Im-3m Li(100) on Fd-3m LaRh2(100) by r²SCAN+rVV10 → work of separation (WoS) 2.14 J m⁻², shortest interatomic distance across the interface 2.39 Å, work function of Li minus that of LaRh2 -0.864 eV
matlockite-structured LaOBr(001) with a TiAl(101) overlayer by r²SCAN+rVV10 (remark: this method failed a lab check: a work of adhesion's change between two substrates) → interfacial cleavage energy 0.34 J m⁻², work of adhesion (capped at twice the metal surface energy) 0.34 J m⁻², contact angle 146 deg
ZrO2(100) (polar orthorhombic hafnia type) with a Cu(001) overlayer by r²SCAN+rVV10 (remark: this method failed a lab check: a work of adhesion's change between two substrates) → interfacial cleavage energy 1.05 J m⁻², work of adhesion (capped at twice the metal surface energy) 1.05 J m⁻², contact angle 119 deg; vs expt.: Cu on ZrO2: work of adhesion 0.65 J/m² (liquid metal)
film of SrO2(001) [I4/mmm] on ZnGa2S4(100) [I-4] by r²SCAN+rVV10 → work of separation (WoS) 0.200 J m⁻², shortest interatomic distance across the interface 2.88 Å, interface dipole -0.125 eV
film of RuAl(100) [Pm-3m] on Si(100) [Fd-3m] by r²SCAN+rVV10 (remark: this method failed a lab check: work of separation) → work of separation (WoS) 6.07 J m⁻²
cubic perovskite-structured KMgF3(110) with a V(110) overlayer by r²SCAN+rVV10 (remark: this method failed a lab check: a work of adhesion's change between two substrates) → interfacial cleavage energy 1.02 J m⁻², work of adhesion (capped at twice the metal surface energy) 1.02 J m⁻², contact angle 131 deg
film of ZnGeAs2(100) [I-42d] on Ba2HfS4(001) [I4/mmm] by r²SCAN+rVV10 → work of separation (WoS) 0.575 J m⁻², shortest interatomic distance across the interface 2.26 Å, interface dipole 1.59 eV
film of TiAl(101) [P4/mmm] on Mg3P2O8(011) [P21/c] by r²SCAN+rVV10 (remark: this method failed a lab check: work of separation) → work of separation (WoS) 0.86 J m⁻²
film of AlInAs2(112) [P-4m2] [zincblende (110)] on Na2S5(110) [Pnma] by r²SCAN+rVV10 → work of separation (WoS) 0.56 J m⁻², shortest interatomic distance across the interface 2.20 Å, interface dipole 1.35 eV
P-3m1 Ge2As2Te5(0001) on I4/mmm Sr4P2O(001) by r²SCAN+rVV10 → work of separation (WoS) 0.55 J m⁻², shortest interatomic distance across the interface 3.39 Å, interface dipole 1.12 eV
film of Co(10-10) [P63/mmc] on BeTe(110) [F-43m] by r²SCAN+rVV10 (remark: this method failed a lab check: work of separation) → work of separation (WoS) 1.39 J m⁻²
Fm-3m CaF2(111) on Fm-3m ScN(100) by r²SCAN+rVV10 → work of separation (WoS) 0.73 J m⁻², shortest interatomic distance across the interface 2.24 Å, interface dipole -0.42 eV
P-31m CaSb2O6(10-12) on Cmcm Ta3N5(110) by r²SCAN+rVV10 → work of separation (WoS) 1.50 J m⁻², shortest interatomic distance across the interface 2.08 Å, interface dipole 0.328 eV
film of YSi2(001) [I41/amd] on ZnAs2(100) [P21/c] by r²SCAN+rVV10 (remark: this method failed a lab check: work of separation) → work of separation (WoS) 0.97 J m⁻²
film of CuRhO2(01-12) [R-3m] on Ga2O3(100) [C2/m] by r²SCAN+rVV10 → work of separation (WoS) 2.07 J m⁻², shortest interatomic distance across the interface 1.95 Å, interface dipole 0.106 eV
film of Ba3As14(011) [P21/c] on ZnAs(001) [Pbca] by r²SCAN+rVV10 → work of separation (WoS) 0.17 J m⁻², shortest interatomic distance across the interface 2.43 Å, interface dipole -0.41 eV